Simulation summary

1. GdTiMoO6 (P212121): r2SCAN+U unit cell volume (36 atoms) 425.9 Å³
2. MgBi2Te4 (R-3m): PET-MAD-S 1.6+D3(BJ) (machine-learned potential) cell volume (hexagonal axes) 677.2 Å³, number of atoms in the cell 21, volume per atom 32.25 Å³